Computed values

intermetallic Hf3Ga2Al4 [C2/m, monoclinic] was studied in DFT (r2SCAN), where its plasma frequency ω_p equals 2.91 eV, its rms band velocity at the Fermi level equals 4.90 ×10⁵ m/s, its λ × ρ_0 equals 30.3 ×10⁻¹⁶ Ω m², its smallest intraband plasma frequency equals 2.65 eV, its maximum plasma frequency equals 3.27 eV and its ρλ product along the best axis equals 24.2 ×10⁻¹⁶ Ω m².